DFT results

According to r2SCAN+U, FeCrO3 (R-3) has a constant-volume heat capacity (Cv, 50 K) of 6.0 J/(mol K), a constant-volume heat capacity (Cv, 100 K) of 27.0 J/(mol K), a constant-volume heat capacity (Cv, 200 K) of 68.5 J/(mol K), a constant-volume heat capacity (Cv, 298 K) of 92.0 J/(mol K), a constant-volume heat capacity (Cv, 600 K) of 115.0 J/(mol K) and a constant-volume heat capacity (Cv, 1000 K) of 121.0 J/(mol K).